{"compound": "Sb3Mn on amorphous ZrO2", "method": "r²SCAN with HSE06 band edges", "remark": "a learned potential made the glass; doubtful", "Schottky barrier to the valence band [eV]": 3.461}